First-principles data

La-Pd-Cu-Zn compound LaPdCuZn [R3m]
functional: LDA
electronic density of states near the Fermi level (within about 0.2 eV): 0.599 states/eV per atom
mean Fermi velocity ⟨vF⟩: 4.869 10⁵ m/s

actinium magnesium tantalum nitride AcMg2TaN4 [Pmn21]
functional: r2SCAN
hole effective mass along the a axis: 0.66 mₑ
effective mass of holes in the b direction: 3.7 mₑ
hole mass parallel to the c-axis: 13 mₑ

Cs2B6H6 [Fm-3m]
functional: r2SCAN shifted to the HSE06 gap
E_onset (direct absorption, α = 10/μm): 5.49 eV
α_dir(589 nm): 0.00 per μm
maximum theoretical PV efficiency for a 0.5-micrometer-thick absorber (direct absorption only): 0.0 %

La-Pt-Cu-Ga compound LaPt4CuGa2 [R-3m]
functional: r2SCAN
La 5d PDOS per atom integrated over occupied states: 2.0
DOS-weighted average of E − EF over occupied La 5d states: -2.29 eV
La 4f PDOS per atom integrated over occupied states: 0.2
DOS-weighted average of E − EF over occupied La 4f states: -1.74 eV
Pt 5d PDOS per atom integrated over occupied states: 9.0
DOS-weighted average of E − EF over occupied Pt 5d states: -3.37 eV